First-principles data

Crystal, Symmetry, Case, lab value, Theory, Result
hcp iron (Fe), "P6₃/mmc, #194", -, "Fe (Im-3m): linear thermal expansion coefficient = 12.2 10⁻⁶/K (commercial purity); Fe (bcc, Im-3m): linear thermal expansion coefficient = 12 10⁻⁶/K (298 K), Grüneisen parameter = 1.6 (298 K, from expansion, compressibility and heat capacity); Fe (cubic): linear thermal expansion coefficient = 12 10⁻⁶/K (298 K); Fe (α, Im-3m): heat capacity = 25.1 J/(mol K) (298.2 K)", DFT-LDA, lowest optical phonon at the zone centre (negative if imaginary) 254.1 cm⁻¹; mean linear thermal expansion coefficient at 300 K 6.911 10⁻⁶/K; thermal expansion coefficient across the c axis at 300 K 5.676 10⁻⁶/K; thermal expansion coefficient along the c axis at 300 K 9.382 10⁻⁶/K; mean Grüneisen parameter at 300 K 1.851; heat capacity at constant pressure at 300 K 22.87 J/(mol K)
FeCoAl₂, "Fm3̄m, #225", at 10 gigapascals, -, PET-OMAD-S (machine-learned potential), lowest optical phonon at the zone centre (negative if imaginary) 271.2 cm⁻¹; mean linear thermal expansion coefficient at 300 K 7.798 10⁻⁶/K; mean Grüneisen parameter at 300 K 1.660; heat capacity at constant pressure at 300 K 84.36 J/(mol K); entropy at 298.15 K 77.32 J/(mol K)